{"formula": "IrTa3O9", "sg": "P6_322", "xc": "HSE06, on the structure from r2SCANh, of the electrons alone, at long wavelengths", "n_HSE06": 2.361, "HSE06 birefringence": 0.134}